Calculated properties

Fe4Pt5 [I4/mmm, #139] by r²SCAN => partial DOS of Fe 3d states at E_F per eV and Fe atom 1.07, partial DOS of Pt 5d states at E_F per eV and Pt atom 0.35
Ba3PuTi2O9 [P-3m1, #164] by r2SCAN+U => EFG tensor eigenvalue V_zz for Ti 0.40 ×10²¹ V/m², electric field gradient asymmetry η at the titanium nucleus 0.00, Ti quadrupolar coupling magnitude 2.40 MHz, position of the highest-frequency peak in the titanium NQR spectrum 0.515 MHz
Nb3Al5 [Cmmm, #65] by PBEsol => ΔH_f -0.31 eV atom⁻¹
ZrNi3Ga2 [P63/mmc] by r²SCAN => number of electrons in occupied 4p states per Ga atom 2.5, centre of gravity of the occupied Ga 4p states with respect to the Fermi energy -3.71 eV
Nb4SiTe4 [Pbam], at 300 K by r2SCAN+rVV10 => 50% thermal conductivity accumulation frequency 43 1/cm, 90% thermal conductivity accumulation frequency 135 1/cm
LaAgSeS [R-3m, #166] by r2SCAN+rVV10 => ΔH_f -1.56 eV atom⁻¹
C8H6N2O2S4 [P-1, #2], under an applied pressure of 2 GPa by HSE06+D3 => theoretical E_g 1.69 eV
Ti4Mn3Ir [Pmmm, #47] by r²SCAN => partial DOS of Ti 3d states at E_F per eV and Ti atom 0.35, partial DOS of Mn 3d states at E_F per eV and Mn atom 0.80, partial DOS of Ir 5d states at E_F per eV and Ir atom 0.14
Zn2TiSnN4 [Pmn2_1, #31] by r2SCAN+rVV10 => incompressibility 167 GPa
NpCoGe2 [Cmcm] by r²SCAN => ρλ product along the least favorable axis 44.4 ×10⁻¹⁶ Ω m²
Ag6Zn6In [P6/mmm] by r²SCAN => DOS(E_F) 0.23 per eV per atom
rock-salt InN(100) surface by r²SCAN => workfunction 4.30 eV
Zr2Pd2P3 [C2/m, #12] by r²SCAN => number of electrons in occupied 4d states per Zr atom 3.1, centre of gravity of the occupied Zr 4d states with respect to the Fermi energy -3.10 eV, number of electrons in occupied 4d states per Pd atom 9.2, centre of gravity of the occupied Pd 4d states with respect to the Fermi energy -4.02 eV, number of electrons in occupied 3p states per P atom 3.7, centre of gravity of the occupied P 3p states with respect to the Fermi energy -4.35 eV
PbZrF6 [Fm-3m, #225] by r²SCAN => hole conductivity effective mass (directional harmonic mean) 0.705 m_e
V2AlC [R-3m] by r²SCAN => partial DOS of V 3d states at E_F per eV and V atom 1.45, partial DOS of Al 3p states at E_F per eV and Al atom 0.17, partial DOS of C 2p states at E_F per eV and C atom 0.096
KNdP4O12 [P2_1, #4] by r2SCAN shifted to the HSE06 gap (remark: 4f levels left out) => direct absorption edge (α = 1 μm⁻¹) 7.92 eV, theoretical absorption edge offset above E_g 0.51 eV, direct absorption edge (α = 10 μm⁻¹) 8.66 eV, α at 589 nm (direct transitions only) 0.00 per μm, η_max of an ideal 0.5 μm thick solar cell (direct transitions only) 0.0 %